RuGdO₄ (P-1, no. 2) by r2SCAN shifted to the HSE06 gap -> computed offset of the absorption onset above the band gap 0.15 eV, direct optical absorption onset E_onset at 10 μm⁻¹ 2.27 eV, absorption coefficient at 589 nm from direct transitions 1.9 per μm, ideal solar cell efficiency for a 0.5 μm thick absorber with direct absorption only 21.2 %
BiPbO₂At (I4mm, no. 107) by r2SCAN shifted to the HSE06 gap -> computed offset of the absorption onset above the band gap 0.55 eV, absorption coefficient at 589 nm from direct transitions 0.00 per μm, ideal solar cell efficiency for a 0.5 μm thick absorber with direct absorption only 10.6 %
NiPbSr₃O₆ (R-3c, no. 167) by r2SCAN+U shifted to the HSE06 gap -> computed offset of the absorption onset above the band gap 0.69 eV, direct optical absorption onset E_onset at 10 μm⁻¹ 3.66 eV, absorption coefficient at 589 nm from direct transitions 0.00 per μm, ideal solar cell efficiency for a 0.5 μm thick absorber with direct absorption only 6.8 %
NiCr₂Ti₃P₆O₂₄ (P1, no. 1) by r2SCAN+U shifted to the HSE06 gap -> computed offset of the absorption onset above the band gap 0.04 eV, direct optical absorption onset E_onset at 10 μm⁻¹ 4.54 eV, absorption coefficient at 589 nm from direct transitions 4.4 per μm, ideal solar cell efficiency for a 0.5 μm thick absorber with direct absorption only 20.0 %
HgS (Pmmn, no. 59) by r2SCAN+rVV10 shifted to the HSE06 gap -> computed offset of the absorption onset above the band gap 0.04 eV, direct optical absorption onset E_onset at 10 μm⁻¹ 2.19 eV, absorption coefficient at 589 nm from direct transitions 9.2 per μm, ideal solar cell efficiency for a 0.5 μm thick absorber with direct absorption only 28.1 %
PuHgTl₂Cl₆ (R3, no. 146) by r2SCAN+rVV10 shifted to the HSE06 gap -> computed offset of the absorption onset above the band gap 0.02 eV, direct optical absorption onset E_onset at 10 μm⁻¹ 3.39 eV, absorption coefficient at 589 nm from direct transitions 2.0 per μm, ideal solar cell efficiency for a 0.5 μm thick absorber with direct absorption only 21.2 %
Hf₃AgK₃S₈ (R-3m, no. 166) by r2SCAN shifted to the HSE06 gap -> computed offset of the absorption onset above the band gap 0.10 eV, direct optical absorption onset E_onset at 10 μm⁻¹ 2.57 eV, absorption coefficient at 589 nm from direct transitions 2.9 per μm, ideal solar cell efficiency for a 0.5 μm thick absorber with direct absorption only 23.4 %
CoNa₅O₂Te (P4/mmm, no. 123) by r2SCAN shifted to the HSE06 gap -> computed offset of the absorption onset above the band gap 0.02 eV, direct optical absorption onset E_onset at 10 μm⁻¹ 4.12 eV, absorption coefficient at 589 nm from direct transitions 0.00 per μm, ideal solar cell efficiency for a 0.5 μm thick absorber with direct absorption only 10.5 %
USr₂Rb₃Te₆ (C2/m, no. 12) by r2SCAN+rVV10 shifted to the HSE06 gap -> computed offset of the absorption onset above the band gap 0.07 eV, direct optical absorption onset E_onset at 10 μm⁻¹ 1.76 eV, absorption coefficient at 589 nm from direct transitions 8.3 per μm, ideal solar cell efficiency for a 0.5 μm thick absorber with direct absorption only 29.2 %
CoSbO₂I (P2₁/m, no. 11) by r2SCAN+U+rVV10 shifted to the HSE06 gap -> computed offset of the absorption onset above the band gap 0.17 eV, direct optical absorption onset E_onset at 10 μm⁻¹ 3.34 eV, absorption coefficient at 589 nm from direct transitions 0.00 per μm, ideal solar cell efficiency for a 0.5 μm thick absorber with direct absorption only 5.8 %
MgCd4Se5 (I-4) by r2SCAN+rVV10 shifted to the HSE06 gap -> computed offset of the absorption onset above the band gap 0.02 eV, direct optical absorption onset E_onset at 10 μm⁻¹ 3.18 eV, absorption coefficient at 589 nm from direct transitions 3.1 per μm, ideal solar cell efficiency for a 0.5 μm thick absorber with direct absorption only 23.0 %
AuSnSbTe3 (P21/m) by r2SCAN+rVV10 shifted to the HSE06 gap -> computed offset of the absorption onset above the band gap 0.30 eV, direct optical absorption onset E_onset at 10 μm⁻¹ 1.20 eV, absorption coefficient at 589 nm from direct transitions 78 per μm, ideal solar cell efficiency for a 0.5 μm thick absorber with direct absorption only 15.1 %
TiPN₃ (C2/c, no. 15) by r2SCAN shifted to the HSE06 gap -> computed offset of the absorption onset above the band gap 0.69 eV, direct optical absorption onset E_onset at 10 μm⁻¹ 2.67 eV, absorption coefficient at 589 nm from direct transitions 0.066 per μm, ideal solar cell efficiency for a 0.5 μm thick absorber with direct absorption only 11.3 %
Cr₂MnRb₂Se₆ (C2/m, no. 12) by r2SCAN+rVV10 shifted to the HSE06 gap -> computed offset of the absorption onset above the band gap 0.28 eV, direct optical absorption onset E_onset at 10 μm⁻¹ 1.43 eV, absorption coefficient at 589 nm from direct transitions 14 per μm, ideal solar cell efficiency for a 0.5 μm thick absorber with direct absorption only 14.2 %
RuRhKCl₆ (P312, no. 149) by r2SCAN+rVV10 shifted to the HSE06 gap -> computed offset of the absorption onset above the band gap 0.07 eV, direct optical absorption onset E_onset at 10 μm⁻¹ 2.11 eV, absorption coefficient at 589 nm from direct transitions 7.5 per μm, ideal solar cell efficiency for a 0.5 μm thick absorber with direct absorption only 11.4 %
BiZnSrH (P3m1, no. 156) by r2SCAN shifted to the HSE06 gap -> computed offset of the absorption onset above the band gap 0.03 eV, direct optical absorption onset E_onset at 10 μm⁻¹ 1.92 eV, absorption coefficient at 589 nm from direct transitions 15 per μm, ideal solar cell efficiency for a 0.5 μm thick absorber with direct absorption only 31.6 %
Rh₂CoRb₂S₄ (Fmmm, no. 69) by r2SCAN shifted to the HSE06 gap -> computed offset of the absorption onset above the band gap 0.32 eV, direct optical absorption onset E_onset at 10 μm⁻¹ 1.59 eV, absorption coefficient at 589 nm from direct transitions 21 per μm, ideal solar cell efficiency for a 0.5 μm thick absorber with direct absorption only 24.8 %
Na2Pb3HfS6 (C2/m) by r2SCAN shifted to the HSE06 gap -> computed offset of the absorption onset above the band gap 0.51 eV, direct optical absorption onset E_onset at 10 μm⁻¹ 3.07 eV, absorption coefficient at 589 nm from direct transitions 0.00 per μm, ideal solar cell efficiency for a 0.5 μm thick absorber with direct absorption only 9.9 %
In₂Zn₃Se₆ (R3, no. 146) by r2SCAN+rVV10 shifted to the HSE06 gap -> computed offset of the absorption onset above the band gap 0.09 eV, direct optical absorption onset E_onset at 10 μm⁻¹ 3.30 eV, absorption coefficient at 589 nm from direct transitions 2.7 per μm, ideal solar cell efficiency for a 0.5 μm thick absorber with direct absorption only 22.4 %
C₁₀H₁₀BCl₂F₄Mo (Pmmn, no. 59) by r2SCAN+rVV10 shifted to the HSE06 gap -> computed offset of the absorption onset above the band gap 0.01 eV, direct optical absorption onset E_onset at 10 μm⁻¹ 3.70 eV, absorption coefficient at 589 nm from direct transitions 0.00 per μm, ideal solar cell efficiency for a 0.5 μm thick absorber with direct absorption only 1.7 %
Sr₄AsBr₅ (C2/m, no. 12) by r2SCAN+rVV10 shifted to the HSE06 gap -> computed offset of the absorption onset above the band gap 0.02 eV, direct optical absorption onset E_onset at 10 μm⁻¹ 3.49 eV, absorption coefficient at 589 nm from direct transitions 0.00 per μm, ideal solar cell efficiency for a 0.5 μm thick absorber with direct absorption only 9.6 %
AgLaBaSeS₂ (Cmcm, no. 63) by r2SCAN+rVV10 shifted to the HSE06 gap -> computed offset of the absorption onset above the band gap 0.53 eV, direct optical absorption onset E_onset at 10 μm⁻¹ 3.79 eV, absorption coefficient at 589 nm from direct transitions 0.00 per μm, ideal solar cell efficiency for a 0.5 μm thick absorber with direct absorption only 4.5 %
Ge₄SeS₃ (Pm, no. 6) by r2SCAN+rVV10 shifted to the HSE06 gap -> computed offset of the absorption onset above the band gap 0.07 eV, direct optical absorption onset E_onset at 10 μm⁻¹ 1.68 eV, ideal solar cell efficiency for a 0.5 μm thick absorber with direct absorption only 30.1 %
W2MoSe4S2 (P3m1) by r2SCAN+rVV10 shifted to the HSE06 gap -> computed offset of the absorption onset above the band gap 0.76 eV, direct optical absorption onset E_onset at 10 μm⁻¹ 2.16 eV, absorption coefficient at 589 nm from direct transitions 8.7 per μm, ideal solar cell efficiency for a 0.5 μm thick absorber with direct absorption only 13.7 %
RuK₄O₄ (I4/m, no. 87) by r2SCAN shifted to the HSE06 gap -> computed offset of the absorption onset above the band gap 0.01 eV, direct optical absorption onset E_onset at 10 μm⁻¹ 3.19 eV, absorption coefficient at 589 nm from direct transitions 0.00 per μm, ideal solar cell efficiency for a 0.5 μm thick absorber with direct absorption only 5.8 %
CrTlK₂Br₆ (P2₁/c, no. 14) by r2SCAN+U+rVV10 shifted to the HSE06 gap -> computed offset of the absorption onset above the band gap 0.03 eV, direct optical absorption onset E_onset at 10 μm⁻¹ 2.67 eV, absorption coefficient at 589 nm from direct transitions 0.00 per μm, ideal solar cell efficiency for a 0.5 μm thick absorber with direct absorption only 9.3 %
C₂₀H₁₀Cl₂N₂O₂ (P-1, no. 2) by r2SCAN+rVV10 shifted to the HSE06 gap -> computed offset of the absorption onset above the band gap 0.07 eV, direct optical absorption onset E_onset at 10 μm⁻¹ 2.12 eV, ideal solar cell efficiency for a 0.5 μm thick absorber with direct absorption only 13.4 %
ThBiNSe₂ (P4/nmm, no. 129) by r2SCAN+rVV10 shifted to the HSE06 gap -> computed offset of the absorption onset above the band gap 0.28 eV, direct optical absorption onset E_onset at 10 μm⁻¹ 1.29 eV, absorption coefficient at 589 nm from direct transitions 47 per μm, ideal solar cell efficiency for a 0.5 μm thick absorber with direct absorption only 19.9 %
MoPu₄O₁₀ (R-3m, no. 166) by r2SCAN shifted to the HSE06 gap -> computed offset of the absorption onset above the band gap 0.11 eV, direct optical absorption onset E_onset at 10 μm⁻¹ 1.84 eV, absorption coefficient at 589 nm from direct transitions 12 per μm, ideal solar cell efficiency for a 0.5 μm thick absorber with direct absorption only 26.1 %
RuK₂O₄ (Pnma, no. 62) by r2SCAN shifted to the HSE06 gap -> computed offset of the absorption onset above the band gap 0.03 eV, direct optical absorption onset E_onset at 10 μm⁻¹ 2.82 eV, absorption coefficient at 589 nm from direct transitions 0.00 per μm, ideal solar cell efficiency for a 0.5 μm thick absorber with direct absorption only 6.4 %
Bi₂HfCs₂ (Ibam, no. 72) by r2SCAN+rVV10 shifted to the HSE06 gap -> computed offset of the absorption onset above the band gap 0.30 eV, direct optical absorption onset E_onset at 10 μm⁻¹ 1.26 eV, absorption coefficient at 589 nm from direct transitions 16 per μm, ideal solar cell efficiency for a 0.5 μm thick absorber with direct absorption only 17.5 %
C₁₂H₂₄Br₈Fe₃N₂₄ (P-3, no. 147) by r2SCAN+rVV10 shifted to the HSE06 gap -> computed offset of the absorption onset above the band gap 0.34 eV, direct optical absorption onset E_onset at 10 μm⁻¹ 3.87 eV, absorption coefficient at 589 nm from direct transitions 0.00 per μm, ideal solar cell efficiency for a 0.5 μm thick absorber with direct absorption only 2.5 %